Computed values

zinc-blende ZnS (F-43m), vacancy of S next to interstitial H by HSE06 (remark: shallow levels aren't counted) -> highest stable q 3 e, lowest charge at which the defect is stable -1 e
Bi7O18Ta3 (P1) by HSE06 -> optical permittivity ε_opt 5.32, refractive index 2.31, double refraction 0.105, reflectivity below the band gap 0.156, α_e 57.8 Å³ per formula unit
Ba2CaO18P4V2 (Pc) by r²SCAN -> E_above_hull 16 meV atom⁻¹, cohesive energy (E_coh) 5.76 eV atom⁻¹, calculated density 3.83 g/cm3
Zn2SnPbSb4 (I-4), at 6 GPa by PBEsol -> softest optical mode frequency at q = 0 (negative if unstable) 10.88 cm^-1
Lu4NO3 (Pm-3m), lattice parameters set to Sc4NO3 values by r²SCAN -> Poisson's ratio (Hill) 0.289, aggregate compressional wave velocity V_P 6.213 km s⁻¹, isotropic aggregate V_S 3.383 km s⁻¹, Debye temperature Θ_D from the average sound velocity 504.4 K
CoIr (C2/m), 193Ir Mössbauer effect by r²SCAN -> Ir isomer shift δ (vs. Ir metal) 0.69 mm/s
SrCo2P2N (I4/mmm) by r²SCAN -> interband contribution to ε_2 at 3 eV 8.2, interband contribution to ε_2 at 5 eV 5.2
Ag2Sc (I4/mmm) by r²SCAN -> rms atomic displacement of scandium per Cartesian direction at 298 K 0.086 Å, rms atomic displacement of silver per Cartesian direction at 298 K 0.098 Å
CaPd2Ag4 (I4/mmm) by PET-OMAD-S (machine-learned potential) -> bulk modulus 105 GPa
indium phosphide (F-43m), Ag hopping between interstitial positions, zinc-blende, q = +1 by r²SCAN -> three-dimensional migration energy 0.44 eV
AlF6InMg (P312) by r²SCAN -> ⟨ε_static⟩ 11.7, average polar phonon energy 31 meV, mean energy of the phonon modes ⟨E_ph⟩ 38 meV
Pnma K2SO4(100) on P63/mmc MoSe2(0001) by r2SCAN+rVV10 -> W_sep 0.181 J m⁻², minimum distance across the interface d_min 3.31 Å, dipole-induced potential shift at the interface -0.234 eV
AlCoTi (I4mm), uniaxial strain ε = -1.5% along [001] by r²SCAN -> intrinsic resistivity at 300 K 53.0 micro-ohm cm
Ag2NbO6P (C2/m) by r²SCAN -> EFG V_zz (P) -1.88 ×10²¹ V/m², (V_xx − V_yy)/V_zz at the P site 0.44
AlHf2N (R-3m) by r²SCAN -> L* 78, a* value 0.00, b* value 0.00, CIELAB chroma C* 0.00
Cu7La8O19 (C2/c) by r²SCAN -> stiffness coefficient c46 -1.2 GPa